NpCuPO [P4/nmm], +0.8% uniaxial strain along [001]
functional: PET-OMat-S (machine-learned potential)
energy relative to the unstrained cell: 0.312 meV/atom
uniaxial stress, positive in tension: 0.900 GPa

tetragonal Ni2B(110) on an orthorhombic MoO3(100) substrate
functional: r²SCAN+rVV10
remark: this method failed a lab check: work of separation
work of separation: 1.73 J/m²

Fe2CoPt4Cu [P4mm]
functional: r²SCAN with spin–orbit coupling
magnetic anisotropy constant: 6.50 MJ/m³
magnetic anisotropy energy: 1.5 meV per magnetic atom
magnetic anisotropy field: 16 T
magnetic hardness parameter: 2.73
bound on the energy product: 219 kJ/m³
spin magnetisation: 1.05 T

Fe78B12Zr10 metallic glass
functional: r²SCAN
remark: a learned potential made the glass; this method failed its lab check
vibrational thermal conductivity at 300 K: 0.84 W/(m K)